With r²SCAN+rVV10, we obtain for Sr$_{6}$P$_{3}$S in P2$_{1}$/c a total magnetic moment of 0.99 μB per formula unit.

With r²SCAN+U, we obtain for MnZr(AsO4)2 in I-4m2 a magnetic moment of 0.00 μB per formula unit.

Calculations on NbO(SeO$_{3}$)F in P2$_{1}$/c with r²SCAN+rVV10 yield a net magnetic moment of 0.00 μB per formula unit.

With DFT-HSE06, we obtain for AlSiS in R$\bar{3}$m a net moment per formula unit of 0.00 μB.

Calculations on Ag$_{16}$Be$_{8}$Si$_{8}$Te$_{31}$Se in P1 with HSEsol yield a total magnetic moment per formula unit of 0.00 μB.

With r²SCAN+rVV10, we obtain for potassium stannate in Pnma a total magnetic moment of 0.00 μB/formula unit.

Calculations on strontium trisulfide in Aea2 with DFT-r2SCAN yield a magnetic moment of 0.00 μB/formula unit.

With r²SCAN+rVV10, we obtain for Sn$_{4}$AsP$_{3}$ in R$\bar{3}$ a magnetic moment per formula unit of 0.00 μB.

With r²SCAN+U, we obtain for NaFe$_{2}$O$_{3}$ in Pc a total magnetic moment of 0.00 μB per formula unit.

With DFT (LDA), we obtain for ZrTiGeSi$_{3}$ in Pmma a total spin moment of 0.00 μB/formula unit.

With DFT-r2SCAN, we obtain for Ca$_{2}$GdTaO$_{6}$ in Pc a total spin moment of 7.0 μB/formula unit.

Calculations on 2H-cadmium iodide in P$\bar{3}$m1 with r²SCAN+D4 yield a total magnetic moment of 0.00 μB/formula unit.